First-principles data

Crystal & Space group & Functional & Result \\
\hline
LiCa$_2$ & No. 129 & r²SCAN & cell volume V (6 atoms) 215.1 Å³ \\
Ca$_2$AsH & No. 129 & GGA-PBEsol & cell volume V 154.7 Å³; number of atoms in the cell 8 \\